{"compound": "Co2TaTe2", "space_group": "Pnma", "method": "r²SCAN+rVV10", "energy above the ground-state hull [meV per atom]": 52, "crystal binding energy relative to isolated atoms [eV/atom]": 4.92, "electronic density of states at the Fermi level N(EF) [per eV per atom]": 0.29, "bare Sommerfeld coefficient [mJ/(mol K²)]": 3.45, "density ρ [g/cm3]": 9.31, "formation energy E_f calculated with spin–orbit coupling (SOC) [eV/atom]": -0.254}
{"compound": "Ce6O5N", "space_group": "C2/m, No. 12", "method": "r2SCAN", "energy above the ground-state hull [meV per atom]": 0.0, "crystal binding energy relative to isolated atoms [eV/atom]": 6.45, "electronic density of states at the Fermi level N(EF) [per eV per atom]": 0.48, "bare Sommerfeld coefficient [mJ/(mol K²)]": 13.4, "density ρ [g/cm3]": 8.13}
{"compound": "Co2As2O7", "space_group": "Cm, No. 8", "method": "r²SCAN+U", "constant-volume heat capacity at 50 K [J/(mol K)]": 37, "constant-volume heat capacity at 100 K [J/(mol K)]": 92, "constant-volume heat capacity at 200 K [J/(mol K)]": 164, "constant-volume heat capacity at 298 K [J/(mol K)]": 202, "constant-volume heat capacity at 600 K [J/(mol K)]": 250, "constant-volume heat capacity at 1000 K [J/(mol K)]": 264}
{"compound": "RuCoIr6", "space_group": "P4/mmm, No. 123", "method": "PBEsol+DMFT", "Sommerfeld coefficient γ [mJ/(mol K²)]": 22.416}
{"compound": "ThPtAl6", "space_group": "P4/mmm", "system": "element: Al", "method": "PBEsol, harmonic", "upper bound over lower bound of the lowest phononic bandgap from DFT-PBEsol (taken as 1 without a gap)": 1.24, "phonon zero-point energy (ZPE) with the PBEsol functional [meV per atom]": 41.5, "phonon entropy at 298 K calculated with the PBEsol functional [J/(mol K)]": 231.2, "average Al vibrational frequency (PBEsol) [cm-1]": 268, "PBEsol average force constant of aluminum [N/m]": 126, "PBEsol rms displacement of Al along one axis at 0 K [Å]": 0.0526}
{"compound": "Ag2InSe3", "space_group": "Fdd2, No. 43", "method": "r²SCAN+rVV10", "energy above the ground-state hull [meV per atom]": 70, "crystal binding energy relative to isolated atoms [eV/atom]": 3.15, "electronic density of states at the Fermi level N(EF) [per eV per atom]": 0.46, "bare Sommerfeld coefficient [mJ/(mol K²)]": 6.54, "density ρ [g/cm3]": 5.86}
{"compound": "Rh3In2Sn", "space_group": "P-3m1", "method": "r2SCAN", "energy above the ground-state hull [meV per atom]": 58, "crystal binding energy relative to isolated atoms [eV/atom]": 4.51, "electronic density of states at the Fermi level N(EF) [per eV per atom]": 0.67, "bare Sommerfeld coefficient [mJ/(mol K²)]": 9.48, "density ρ [g/cm3]": 10.95, "formation energy E_f calculated with spin–orbit coupling (SOC) [eV/atom]": -0.446}
{"compound": "CaPdGa11", "space_group": "C2/m, No. 12", "method": "r2SCAN", "energy above the ground-state hull [meV per atom]": 135, "crystal binding energy relative to isolated atoms [eV/atom]": 3.02, "electronic density of states at the Fermi level N(EF) [per eV per atom]": 0.31, "bare Sommerfeld coefficient [mJ/(mol K²)]": 9.4, "density ρ [g/cm3]": 6.36}
{"compound": "YRu", "space_group": "Pm-3m", "method": "r2SCAN", "energy above the ground-state hull [meV per atom]": 37, "crystal binding energy relative to isolated atoms [eV/atom]": 5.50, "electronic density of states at the Fermi level N(EF) [per eV per atom]": 0.60, "bare Sommerfeld coefficient [mJ/(mol K²)]": 2.84, "density ρ [g/cm3]": 8.09}
{"compound": "Ni6Ge2P", "space_group": "P-62m", "method": "r2SCAN", "energy above the ground-state hull [meV per atom]": 0.0, "crystal binding energy relative to isolated atoms [eV/atom]": 4.72, "electronic density of states at the Fermi level N(EF) [per eV per atom]": 0.21, "bare Sommerfeld coefficient [mJ/(mol K²)]": 4.59, "density ρ [g/cm3]": 8.50}
{"compound": "Pd5Cu", "space_group": "Cmmm", "method": "r2SCAN", "energy above the ground-state hull [meV per atom]": 0.0, "crystal binding energy relative to isolated atoms [eV/atom]": 4.11, "electronic density of states at the Fermi level N(EF) [per eV per atom]": 1.26, "bare Sommerfeld coefficient [mJ/(mol K²)]": 17.88, "density ρ [g/cm3]": 11.44}
{"compound": "IrPdAl2", "space_group": "Fm-3m", "method": "r2SCAN", "energy above the ground-state hull [meV per atom]": 68, "crystal binding energy relative to isolated atoms [eV/atom]": 5.52, "electronic density of states at the Fermi level N(EF) [per eV per atom]": 0.40, "bare Sommerfeld coefficient [mJ/(mol K²)]": 3.80, "density ρ [g/cm3]": 10.56, "formation energy E_f calculated with spin–orbit coupling (SOC) [eV/atom]": -0.897}
{"compound": "GdPtP", "space_group": "P-6m2", "method": "r2SCAN", "energy above the ground-state hull [meV per atom]": 0.0, "crystal binding energy relative to isolated atoms [eV/atom]": 5.85, "electronic density of states at the Fermi level N(EF) [per eV per atom]": 0.28, "bare Sommerfeld coefficient [mJ/(mol K²)]": 1.98, "density ρ [g/cm3]": 10.92, "formation energy E_f calculated with spin–orbit coupling (SOC) [eV/atom]": -1.470}
{"compound": "TiNbSn2", "space_group": "Pm, No. 6", "method": "PET-MAD, harmonic, on a structure that the potential relaxed and DFT didn't", "MLIP ratio of the top to the bottom of the first phonon gap (1 if gapless)": 1, "ZPE (MLIP) [meV per atom]": 28.2, "harmonic lattice entropy at 298 K from ML force field phonons [J/(mol K)]": 142.4}
{"compound": "CaLa2YFe", "space_group": "P4/mmm, No. 123", "method": "r2SCAN", "energy above the ground-state hull [meV per atom]": 169, "crystal binding energy relative to isolated atoms [eV/atom]": 3.58, "electronic density of states at the Fermi level N(EF) [per eV per atom]": 0.87, "bare Sommerfeld coefficient [mJ/(mol K²)]": 10.30, "density ρ [g/cm3]": 4.56}
{"compound": "melt-quenched amorphous GeSeS (atomic ratio Ge:Se:S = 28:16:56)", "method": "r²SCAN+rVV10", "remark": "a learned potential made the glass", "vibrational contribution to the entropy at 300 K [k_B per atom]": 3.94, "ZPE [meV per atom]": 40.1}
{"compound": "SrVB4", "space_group": "P6/mmm, No. 191", "method": "PBEsol+DMFT", "Sommerfeld coefficient γ [mJ/(mol K²)]": 5.910}
{"compound": "BaTa2O6", "space_group": "P-31m, No. 162", "method": "PBEsol", "lowest optical phonon frequency at Γ (imaginary shown as negative) [cm-1]": 32.24, "average electronic part of the relative permittivity": 4.048, "mean coefficient of linear thermal expansion at T = 300 K [×10⁻⁶ K⁻¹]": 4.408, "Gruneisen gamma at 300 K": 0.531, "heat capacity at constant pressure (300 K) [J/(mol K)]": 173.07, "entropy at 298.15 K [J/(mol K)]": 215.91}
{"compound": "VCo2Ga", "space_group": "Pm-3m, No. 221", "method": "PBEsol+DMFT", "Sommerfeld coefficient γ [mJ/(mol K²)]": 25.312}
{"compound": "Li2HgGeSe4", "space_group": "I-42m, No. 121", "method": "r²SCAN+rVV10", "S_vib(50 K) [J/(mol K)]": 52.8, "S_vib(100 K) [J/(mol K)]": 116.8, "S_vib(200 K) [J/(mol K)]": 216.0, "S_vib(298 K) [J/(mol K)]": 285.6, "S_vib(600 K) [J/(mol K)]": 418.4, "S_vib(1000 K) [J/(mol K)]": 518.4}
{"compound": "Sr2Au9Bi", "space_group": "R-3m", "method": "r2SCAN", "energy above the ground-state hull [meV per atom]": 93, "crystal binding energy relative to isolated atoms [eV/atom]": 3.44, "electronic density of states at the Fermi level N(EF) [per eV per atom]": 0.22, "bare Sommerfeld coefficient [mJ/(mol K²)]": 6.2, "density ρ [g/cm3]": 13.77, "formation energy E_f calculated with spin–orbit coupling (SOC) [eV/atom]": -0.384}
{"compound": "Ru3GaGe2", "space_group": "P-6m2, No. 187", "method": "PBEsol+DMFT", "Sommerfeld coefficient γ [mJ/(mol K²)]": 36.150}
{"compound": "SrIn3Al", "space_group": "I4mm", "method": "r2SCAN", "energy above the ground-state hull [meV per atom]": 24, "crystal binding energy relative to isolated atoms [eV/atom]": 2.88, "electronic density of states at the Fermi level N(EF) [per eV per atom]": 0.19, "bare Sommerfeld coefficient [mJ/(mol K²)]": 2.20, "density ρ [g/cm3]": 5.61}
{"compound": "In2Ni3As", "space_group": "R-3m, No. 166", "method": "PBEsol+DMFT", "Sommerfeld coefficient γ [mJ/(mol K²)]": 7.638}